crystal, symmetry, functional, result
Ba₃Mn₂MoO₉, P3̄m1, r2SCAN+U, unit-cell volume 196.8 Å³; number of formula units Z 1
RbThTiS₄, P4/nmm, HSE06 hybrid DFT, cell volume V (14 atoms) 365.7 Å³
Rb₂GeSe₃, C2/m, r2SCAN+rVV10, unit cell volume 805.0 Å³; number of formula units Z 4
Tl₂HgPaI₆, R3, r2SCAN+rVV10, volume of the conventional unit cell (hexagonal axes) 1419 Å³; number of atoms in the cell 30